First-principles data

According to DFT (r2SCAN), TaLaBa2O6 (R-3, rhombohedral) has a vibrational entropy (50 K) of 37 J/(mol K), a vibrational entropy (100 K) of 101 J/(mol K), a vibrational entropy (200 K) of 208 J/(mol K), a vibrational entropy (298 K) of 287 J/(mol K), a vibrational entropy (600 K) of 446 J/(mol K) and a vibrational entropy (1000 K) of 570 J/(mol K). According to DFT (r2SCAN), PtMg2Ag3O6 (C2/m, monoclinic) has a vibrational entropy (50 K) of 25 J/(mol K), a vibrational entropy (100 K) of 76 J/(mol K), a vibrational entropy (200 K) of 174 J/(mol K), a vibrational entropy (298 K) of 258 J/(mol K), a vibrational entropy (600 K) of 439 J/(mol K) and a vibrational entropy (1000 K) of 586 J/(mol K). According to r2SCAN+U, SrFe2S4O12 (P2/m, monoclinic) has a vibrational entropy (50 K) of 27 J/(mol K), a vibrational entropy (100 K) of 97 J/(mol K), a vibrational entropy (200 K) of 241 J/(mol K), a vibrational entropy (298 K) of 361 J/(mol K), a vibrational entropy (600 K) of 629 J/(mol K) and a vibrational entropy (1000 K) of 855 J/(mol K). According to r2SCAN+rVV10, CdZn3Se4 (Amm2) has a vibrational entropy (50 K) of 45.6 J/(mol K), a vibrational entropy (100 K) of 117.6 J/(mol K), a vibrational entropy (200 K) of 228.8 J/(mol K), a vibrational entropy (298 K) of 303.2 J/(mol K), a vibrational entropy (600 K) of 438.4 J/(mol K) and a vibrational entropy (1000 K) of 540.0 J/(mol K). At the DFT (r2SCAN) level, AlMnGd3S7 (P63, hexagonal) shows a vibrational entropy (50 K) of 38 J/(mol K), a vibrational entropy (100 K) of 119 J/(mol K), a vibrational entropy (200 K) of 263 J/(mol K), a vibrational entropy (298 K) of 366 J/(mol K), a vibrational entropy (600 K) of 564 J/(mol K) and a vibrational entropy (1000 K) of 715 J/(mol K). According to r2SCAN+rVV10, Cd2SrSb2 (P-3m1, trigonal) has a vibrational entropy (50 K) of 44.0 J/(mol K), a vibrational entropy (100 K) of 105.0 J/(mol K), a vibrational entropy (200 K) of 183.5 J/(mol K), a vibrational entropy (298 K) of 231.5 J/(mol K), a vibrational entropy (600 K) of 318.0 J/(mol K) and a vibrational entropy (1000 K) of 381.5 J/(mol K). According to DFT (r2SCAN), CuGa3As2Se2 (P-4m2) has a vibrational entropy (50 K) of 32.0 J/(mol K), a vibrational entropy (100 K) of 96.0 J/(mol K), a vibrational entropy (200 K) of 201.6 J/(mol K), a vibrational entropy (298 K) of 273.6 J/(mol K), a vibrational entropy (600 K) of 408.8 J/(mol K) and a vibrational entropy (1000 K) of 509.6 J/(mol K). At the r2SCAN+rVV10 level, Ta2AuF12 (P-1, triclinic) shows a vibrational entropy (50 K) of 64 J/(mol K), a vibrational entropy (100 K) of 158 J/(mol K), a vibrational entropy (200 K) of 312 J/(mol K), a vibrational entropy (298 K) of 426 J/(mol K), a vibrational entropy (600 K) of 660 J/(mol K) and a vibrational entropy (1000 K) of 844 J/(mol K).